PET-OMat-S (machine-learned potential) gives C1 N2 Nb2 Ti1 (#187) a cell volume V (6 atoms) of 65.60 Å³. r2SCAN+rVV10 predicts that copper hydride (#225) has a volume of the conventional unit cell of 56.40 Å³, a number of atoms in the cell of 8 and a volume per atom of 7.050 Å³. LDA predicts that C1 Ge3 Si2 (#156) has a unit-cell volume (Z = 1) of 106.6 Å³. rev-vdW-DF2 gives S1 Te1 W1 (#6) a cell volume (12 atoms) of 262.9 Å³. PBEsol predicts that H1 Li1 Se1 Zn1 (#166) has a conventional cell volume (hexagonal axes, 24 atoms) of 372.9 Å³. PBEsol gives the gold chromium oxide Au2CrO2 (#164) a cell volume V of 63.94 Å³ and a number of formula units Z of 1. SOGGA gives In4Ga3Te6Se (P-1) a unit cell volume (Z = 1) of 363.3 Å³. LDA gives chalcopyrite copper gallium diselenide a volume of the conventional unit cell (16 atoms) of 335.6 Å³. PET-MAD-S 1.6 (machine-learned potential) gives Pt3Au2Cu4 intermetallic (#12) a unit cell volume of 257.0 Å³ and a number of formula units Z of 2. PET-MAD-S 1.6 (machine-learned potential) predicts that Pb4CdS3Se2 (I4mm) has a volume of the conventional unit cell of 534.0 Å³, a number of atoms in the cell of 20 and a volume per atom of 26.70 Å³. HSE06 gives sodium bismuth titanate (#146) a cell volume (hexagonal axes) of 351.3 Å³, a number of formula units Z of 3 and a volume per atom of 11.71 Å³. PBE gives the cesium actinium chloride Cs3AcCl6 (#167) a conventional cell volume (hexagonal axes) of 2716 Å³, a number of atoms in the cell of 60 and a volume per atom of 45.26 Å³. r2SCAN+D3(BJ) gives Cd2Zn3Al intermetallic (#166) a unit-cell volume (hexagonal axes, Z = 3) of 307.0 Å³ and a volume per atom of 17.05 Å³. BEEF-vdW predicts that the scandium zinc indium silicide Sc3ZnIn3Si2 (#189) has a unit cell volume of 181.3 Å³, a number of formula units Z of 1 and a volume per atom of 20.15 Å³. r2SCAN+D3(BJ) gives Br2 Nb1 S2 (#2) a unit cell volume (Z = 2) of 244.4 Å³. PBEsol gives CoTi (Pm-3m) (remark: doubtful) a unit cell volume (2 atoms) of 25.20 Å³ and a volume per atom of 12.60 Å³. PBEsol predicts that Ga1 Ge1 La2 Si2 (#187) has a unit cell volume (Z = 1) of 130.9 Å³. r2SCAN+U+rVV10 gives the manganese chromium chloride Mn2CrCl6 (#58) a unit cell volume (18 atoms) of 396.9 Å³. HSE06 gives AgAcPH (P4/nmm) a unit cell volume of 151.4 Å³ and a number of atoms in the cell of 8. r2SCAN predicts that LaNiRuGa2 intermetallic (#119) has a cell volume (Z = 2) of 181.9 Å³. PBEsol predicts that GaCu2Ag (P4/mmm) has a volume of the conventional unit cell (4 atoms) of 54.16 Å³. PBEsol predicts that Co1 Cr6 Nb2 Ni1 Ta2 (#10) has a unit-cell volume (12 atoms) of 157.8 Å³. PBEsol predicts that Cu8Sn3 intermetallic (#12) has a conventional cell volume of 312.2 Å³ and a number of atoms in the cell of 22. r2SCAN+rVV10 gives nickel chloride (#186) a cell volume V (Z = 2) of 117.9 Å³.